First-principles data

According to r2SCAN meta-GGA, BaCuAlGe2 (space group I-4m2) has an unscreened Drude plasma frequency ħω_p of 2.82 eV, a smallest principal Drude plasma energy ħω_p of 2.47 eV, a lowest volume plasmon energy Ep of 13.07 eV, a total solar absorptance of an opaque surface of 47 %, a daylight transmittance of a 10 nm film of 24 % and a bandwidth of hyperbolic dispersion of 0.00 eV. At the r2SCAN+rVV10 level, La3Ce2ThP6 (space group C2/m, No. 12) shows a N(EF) with SOC of 0.48 per eV per atom.